Simulation summary

Crystal & System & Method & Energy relative to the unstrained cell [meV/atom] & Mean in-plane stress, positive in tension [GPa] \\
\hline
rhombohedral sodium azide & biaxial ε$_∥$ = -1.6%, (0001) plane & r2SCAN+rVV10 & 1.258 & -0.849 \\